Computed values

According to r2SCAN meta-GGA, half-Heusler TiIrAs (F-43m) has a vibrational entropy S_vib at T = 50 K of 6.3 J/(mol K), a vibrational entropy S_vib at T = 100 K of 24.9 J/(mol K), a vibrational entropy S_vib at T = 200 K of 61.5 J/(mol K), a vibrational entropy S_vib at T = 298 K of 87.9 J/(mol K), a vibrational entropy S_vib at T = 600 K of 137.7 J/(mol K) and a vibrational entropy S_vib at T = 1000 K of 175.5 J/(mol K). According to r2SCAN meta-GGA, Gd2SiO4Te (Pbcm, no. 57) has a vibrational entropy S_vib at T = 50 K of 20.0 J/(mol K), a vibrational entropy S_vib at T = 100 K of 61.6 J/(mol K), a vibrational entropy S_vib at T = 200 K of 134.4 J/(mol K), a vibrational entropy S_vib at T = 298 K of 191.2 J/(mol K), a vibrational entropy S_vib at T = 600 K of 310.4 J/(mol K) and a vibrational entropy S_vib at T = 1000 K of 406.4 J/(mol K). According to r2SCAN meta-GGA, La6Ni6P17 (I-43m, no. 217) has a vibrational entropy S_vib at T = 50 K of 61 J/(mol K), a vibrational entropy S_vib at T = 100 K of 220 J/(mol K), a vibrational entropy S_vib at T = 200 K of 534 J/(mol K), a vibrational entropy S_vib at T = 298 K of 774 J/(mol K), a vibrational entropy S_vib at T = 600 K of 1244 J/(mol K) and a vibrational entropy S_vib at T = 1000 K of 1607 J/(mol K). At the r2SCAN meta-GGA level, V3S (I-42m) shows a vibrational entropy S_vib at T = 50 K of 3.2 J/(mol K), a vibrational entropy S_vib at T = 100 K of 19.2 J/(mol K), a vibrational entropy S_vib at T = 200 K of 59.2 J/(mol K), a vibrational entropy S_vib at T = 298 K of 91.6 J/(mol K), a vibrational entropy S_vib at T = 600 K of 156.0 J/(mol K) and a vibrational entropy S_vib at T = 1000 K of 206.0 J/(mol K). According to r2SCAN meta-GGA, RbTcF8 (P4/nmm, no. 129) has a vibrational entropy S_vib at T = 50 K of 61 J/(mol K), a vibrational entropy S_vib at T = 100 K of 120 J/(mol K), a vibrational entropy S_vib at T = 200 K of 210 J/(mol K), a vibrational entropy S_vib at T = 298 K of 282 J/(mol K), a vibrational entropy S_vib at T = 600 K of 435 J/(mol K) and a vibrational entropy S_vib at T = 1000 K of 557 J/(mol K). At the r2SCAN meta-GGA level, Heusler Ni2ZrIn shows a vibrational entropy S_vib at T = 50 K of 15.6 J/(mol K), a vibrational entropy S_vib at T = 100 K of 52.4 J/(mol K), a vibrational entropy S_vib at T = 200 K of 109.6 J/(mol K), a vibrational entropy S_vib at T = 298 K of 146.8 J/(mol K), a vibrational entropy S_vib at T = 600 K of 214.8 J/(mol K) and a vibrational entropy S_vib at T = 1000 K of 265.6 J/(mol K). When Ti5Si3 (P63/mcm) is measured, the standard entropy is 217.99 J/(mol K) (298 K). According to r2SCAN meta-GGA, D88 Ti5Si3 has a vibrational entropy S_vib at T = 50 K of 4.8 J/(mol K), a vibrational entropy S_vib at T = 100 K of 34.4 J/(mol K), a vibrational entropy S_vib at T = 200 K of 112.0 J/(mol K), a vibrational entropy S_vib at T = 298 K of 176.0 J/(mol K), a vibrational entropy S_vib at T = 600 K of 304.0 J/(mol K) and a vibrational entropy S_vib at T = 1000 K of 404.0 J/(mol K). According to r2SCAN meta-GGA, Sr2BN2Cl (Pnma) has a vibrational entropy S_vib at T = 50 K of 16.2 J/(mol K), a vibrational entropy S_vib at T = 100 K of 51.0 J/(mol K), a vibrational entropy S_vib at T = 200 K of 112.2 J/(mol K), a vibrational entropy S_vib at T = 298 K of 156.6 J/(mol K), a vibrational entropy S_vib at T = 600 K of 246.0 J/(mol K) and a vibrational entropy S_vib at T = 1000 K of 317.4 J/(mol K). As measured, LuVO3 (Pnma) has a standard entropy of 94.8 J/(mol K) (298 K). At the r2SCAN+U level, LuVO3 perovskite shows a vibrational entropy S_vib at T = 50 K of 6.5 J/(mol K), a vibrational entropy S_vib at T = 100 K of 23.5 J/(mol K), a vibrational entropy S_vib at T = 200 K of 61.0 J/(mol K), a vibrational entropy S_vib at T = 298 K of 95.5 J/(mol K), a vibrational entropy S_vib at T = 600 K of 170.5 J/(mol K) and a vibrational entropy S_vib at T = 1000 K of 231.5 J/(mol K). According to r2SCAN+U, Cs2KFeF6 double perovskite has a vibrational entropy S_vib at T = 50 K of 50 J/(mol K), a vibrational entropy S_vib at T = 100 K of 129 J/(mol K), a vibrational entropy S_vib at T = 200 K of 251 J/(mol K), a vibrational entropy S_vib at T = 298 K of 336 J/(mol K), a vibrational entropy S_vib at T = 600 K of 501 J/(mol K) and a vibrational entropy S_vib at T = 1000 K of 626 J/(mol K). According to r2SCAN meta-GGA, CaMg5Se6 (C2/m) has a vibrational entropy S_vib at T = 50 K of 34 J/(mol K), a vibrational entropy S_vib at T = 100 K of 131 J/(mol K), a vibrational entropy S_vib at T = 200 K of 293 J/(mol K), a vibrational entropy S_vib at T = 298 K of 403 J/(mol K), a vibrational entropy S_vib at T = 600 K of 606 J/(mol K) and a vibrational entropy S_vib at T = 1000 K of 757 J/(mol K). Measurements on Mg2Al4Si5O18 (Cccm) find a standard entropy of 407.2 J/(mol K) (cordierite, 298.15 K). At the r2SCAN meta-GGA level, Mg2Al4Si5O18 (Cccm) shows a vibrational entropy S_vib at T = 50 K of 17 J/(mol K), a vibrational entropy S_vib at T = 100 K of 81 J/(mol K), a vibrational entropy S_vib at T = 200 K of 246 J/(mol K), a vibrational entropy S_vib at T = 298 K of 403 J/(mol K), a vibrational entropy S_vib at T = 600 K of 783 J/(mol K) and a vibrational entropy S_vib at T = 1000 K of 1116 J/(mol K).